Calculated properties

RhGa2In (space group I-4m2)
functional: LDA
unit cell volume: 126.8 Å³
number of atoms in the cell: 8
volume per atom: 15.85 Å³

EuPtSn2Si (europium platinum tin silicide) (space group I4mm, tetragonal)
functional: HSE06
unit cell volume: 229.5 Å³
number of formula units Z: 2

Hg2SnSe4 (space group I-4)
functional: r²SCAN+rVV10
unit cell volume (Z = 2): 393.7 Å³
volume per atom: 28.12 Å³

PtSeO4 (space group I-4)
functional: PET-MAD-S 1.6 (machine-learned potential)
unit cell volume: 160.6 Å³
number of formula units Z: 2
volume per atom: 13.38 Å³

GdTe3 (space group Cmcm)
functional: r²SCAN+rVV10
unit cell volume: 484.8 Å³
number of formula units Z: 4

KSrInTe3 (potassium strontium indium telluride) (space group Cmcm, orthorhombic)
functional: r²SCAN+rVV10
unit cell volume: 901.2 Å³
number of atoms in the cell: 24

potassium strontium vanadate (space group Pnma, orthorhombic)
functional: r²SCAN+rVV10
unit cell volume (28 atoms): 423.4 Å³
volume per atom: 15.12 Å³

CsKPb2O3 (space group C2)
functional: r²SCAN+rVV10
unit cell volume (Z = 4): 665.8 Å³

BeHgS2 (beryllium mercury sulfide) (space group R3m, rhombohedral)
functional: r2SCAN
unit cell volume (hexagonal axes, 12 atoms): 236.4 Å³
volume per atom: 19.70 Å³

Pd2SbTe (space group Fm-3m, cubic)
functional: r2SCAN
unit cell volume: 319.2 Å³
number of atoms in the cell: 16
volume per atom: 19.95 Å³

Y2ScIn3N6 (space group C2)
functional: r2SCAN
unit cell volume: 315.9 Å³
number of formula units Z: 2
volume per atom: 13.16 Å³

CdZn (space group Pm-3m)
functional: vdW-DF-cx
unit cell volume: 34.61 Å³
number of formula units Z: 1
volume per atom: 17.30 Å³

ZrNbSb (zirconium niobium antimonide) (space group I4/mmm, tetragonal)
functional: PET-OMAD-S (machine-learned potential)
unit cell volume (Z = 4): 245.3 Å³
volume per atom: 20.44 Å³

CrB-type LaGa
functional: PBEsol
unit cell volume (Z = 4): 212.0 Å³
volume per atom: 26.50 Å³

Sr3La4O9 (space group Cc)
functional: r2SCAN
unit cell volume: 1044 Å³
number of formula units Z: 4
volume per atom: 16.31 Å³

disulfur dichloride (space group Fdd2, orthorhombic)
functional: r²SCAN+rVV10
unit cell volume: 1692 Å³
number of formula units Z: 16
volume per atom: 26.44 Å³

Ti4MoCN4 (space group Imm2, orthorhombic)
functional: SevenNet-0 (machine-learned potential)
unit cell volume (Z = 2): 195.2 Å³

Sr2TiSnO6 (strontium titanium tin oxide) (space group I4/m, tetragonal)
functional: PBEsol
unit cell volume: 250.0 Å³
number of formula units Z: 2

Sr2BeAs2 (strontium beryllium arsenide) (space group Cmc21, orthorhombic)
functional: HSE06
unit cell volume: 532.9 Å³
number of formula units Z: 4
volume per atom: 26.64 Å³

Au2Pd3In intermetallic (space group P-6m2, hexagonal)
functional: SOGGA
unit cell volume (Z = 1): 97.95 Å³

PdPbF6 (palladium lead fluoride) (space group R-3m, rhombohedral)
functional: LDA
unit cell volume (hexagonal axes, 24 atoms): 295.7 Å³
volume per atom: 12.32 Å³

CsCl-type TmAu (space group Pm-3m, cubic)
functional: PBEsol
unit cell volume (Z = 1): 42.68 Å³

cadmium cyanamide (space group R-3m, rhombohedral)
functional: rev-vdW-DF2
unit cell volume (hexagonal axes): 159.2 Å³
number of atoms in the cell: 12

Hf3W3Al2C4 (hafnium tungsten aluminum carbide) (space group P3m1, trigonal)
functional: SCAN
unit cell volume: 158.4 Å³
number of atoms in the cell: 12

Sc4GaCBi (space group Cmcm, orthorhombic)
functional: r2SCAN
unit cell volume: 578.2 Å³
number of formula units Z: 4

K2Pt8P (space group Amm2)
functional: PBEsol
unit cell volume (Z = 2): 398.2 Å³

HfZrIrPd (space group F-43m)
functional: r2SCAN
unit cell volume: 286.9 Å³
number of formula units Z: 4

Cd3Zn2Te5 (cadmium zinc telluride) (space group I-4m2, tetragonal)
functional: r2SCAN
unit cell volume: 649.5 Å³
number of atoms in the cell: 20
volume per atom: 32.48 Å³

ZnPtO2 (space group P42/mmc)
functional: r2SCAN
unit cell volume (Z = 2): 99.36 Å³
volume per atom: 12.42 Å³

Au4O3 (space group I41/amd)
functional: PBEsol
unit cell volume: 452.3 Å³
number of formula units Z: 4
volume per atom: 16.15 Å³

Hf2MoPd intermetallic (space group P4/mmm, tetragonal)
functional: PET-MAD-S 1.6 (machine-learned potential)
unit cell volume: 72.61 Å³
number of formula units Z: 1
volume per atom: 18.15 Å³

ScAu2In intermetallic (space group Fm-3m, cubic)
functional: r2SCAN
unit cell volume (Z = 4): 305.9 Å³
volume per atom: 19.12 Å³